- Ag3Pt12Ta in P4/mmm, tetragonal: DFT-r2SCAN volume of the unit cell 249.9 Å³, number of atoms in the cell 16, volume per atom 15.62 Å³